monoclinic Ce2PuTaN6 (P21/c) / r2SCAN meta-GGA / energy above the ground-state hull: 66 meV atom⁻¹ / E_coh: 6.20 eV per atom / mass per unit volume: 9.69 g/cm^3 / formation enthalpy with spin-orbit coupling: -1.454 eV per atom